Within DFT-r2SCAN, MnAs (Fm-3m) is found to have an energy by which FM order is favored over the best competing order of 42 meV per magnetic atom.

rhombohedral Mn2Ni8Ga3Al2Si (R-3m, rhombohedral) was studied in DFT-r2SCAN (remark: the magnetic order is undecided), where its energy by which FM order is favored over the best competing order equals 4 meV per magnetic atom.